crystal  symmetry  method  result
Ho$_{2}$O$_{3}$ (holmium oxide)  Ia$\bar{3}$  r2SCAN  mean phonon frequency ⟨ω⟩ for Ho atoms 148 cm^-1; mean phonon frequency ⟨ω⟩ for O atoms 417 cm^-1
Rb$_{3}$Mn$_{2}$Br$_{2}$Cl$_{5}$  I4/mmm  r²SCAN+U+rVV10  mean phonon frequency ⟨ω⟩ for Rb atoms 67 cm^-1; mean phonon frequency ⟨ω⟩ for Mn atoms 152 cm^-1; mean phonon frequency ⟨ω⟩ for Br atoms 83 cm^-1; mean phonon frequency ⟨ω⟩ for Cl atoms 147 cm^-1